Calculated properties

Ge3MoF9 in Cc, no. 9 | HSE06 | magnitude of the largest Mo magnetic moment within atomic spheres 1.69 Bohr magnetons
MnZrGe2 in P4/nmm, no. 129 | r2SCAN | absorption cross section per unit volume of a small sphere in water from 400 to 700 nm 12 μm²/μm³ | absorption cross section per unit volume of a small sphere in water from 700 to 1350 nm 4.3 μm²/μm³